DFT results

Task: estimate the r²SCAN+rVV10 result for amorphous Ti0.53Ta0.3Al0.17O2.06 (remark: a learned potential made the glass).
Answer: harmonic phonon specific heat at 100 K 0.171 kJ/(kg K), harmonic phonon specific heat at 150 K 0.272 kJ/(kg K), harmonic phonon specific heat at 200 K 0.354 kJ/(kg K), harmonic phonon specific heat at 250 K 0.418 kJ/(kg K), harmonic phonon specific heat at 300 K 0.466 kJ/(kg K) and harmonic phonon specific heat at 400 K 0.529 kJ/(kg K)

Q: What does SevenNet-0 (machine-learned potential) give for trigonal Er2CF2 [No. 164] (remark: doubtful: it relaxed to a cell whose proportions differ from the given one's by over 8%)?
A: The bulk modulus B is 84 GPa.

Q: What does r²SCAN+U give for monoclinic Na2FeSO4F3 [No. 11]?
A: The average phonon frequency of the Na atoms is 164 1/cm, the average phonon frequency of the Fe atoms is 274 1/cm, the average phonon frequency of the S atoms is 680 1/cm, the average phonon frequency of the O atoms is 502 1/cm and the average phonon frequency of the F atoms is 289 1/cm.

Task: estimate the HSE06 result for monoclinic ScPS4 [No. 14].
Answer: computed band gap Eg 2.8 eV

Q: What does r2SCAN give for Sc4MgZn5 [P4/mmm]?
A: The density is 4.83 g/cc, the energy above the convex hull of competing phases is 31 meV atom⁻¹, the cohesive energy is 2.86 eV per atom and the N(EF) is 0.65 per eV per atom.

Task: estimate the r²SCAN with HSE06 band edges result for a samarium atom occupying a gold lattice site in monoclinic Au2Se4O11 [No. 15] (4c position, (x, y, z) = (0.25, 0.25, 0)) (remark: 4f levels left out).
Answer: E(+/0) - E_VBM 0.62 eV and E_CBM - E(+/0) 2.36 eV

Q: What does r2SCAN give for tetragonal Sn2Mn2Ba [No. 139]?
A: The bulk modulus B is 49 GPa.

Q: What does HSE06 give for AlZn3 [R-3m] (+3% biaxial strain in the (0001) plane)?
A: The mean atomic volume is 17 Å³/atom.